Simulation summary

| compound | space group | case | functional | remark | total magnetic moment per atom [Bohr magnetons per atom] |
|---|---|---|---|---|---|
| tetragonal HfMnNi6 | P4/mmm | - | r²SCAN | - | 0.73 |
| cubic Y12Co6Pt | Im-3 | - | r²SCAN | - | 0.01 |
| orthorhombic Ba2CdPaS5 | Cmc21 | - | r²SCAN+rVV10 | - | 0.00 |
| cubic perovskite potassium manganese chloride | - | ε_biax = -1% in the (111) plane | r²SCAN | - | 0.00 |
| LuRh3B | Pm-3m | - | r²SCAN+rVV10 | the magnetic order is undecided | 0.08 |
| tetragonal Ga2Se5 | I4/m | - | vdW-DF-cx | - | 0.00 |
| MgPt4Zn11 | P4/mmm | - | r²SCAN | - | 0.00 |
| tetragonal Ti2TaVC4 | I-4m2 | - | r²SCAN | - | 0.00 |
| Fe2BiSbO8 | Immm | - | PBEsol+U+SOC | not the ground state | 0.83 |
| rhombohedral Na3Sc3PuS8 | R-3m | - | r²SCAN | - | 0.27 |
| tetragonal MnPtAg2 | P4/mmm | external pressure of 2.5 GPa | optB88-vdW | - | 1.17 |
| tetragonal Sc2TiInC | P4/mmm | - | r²SCAN | - | 0.00 |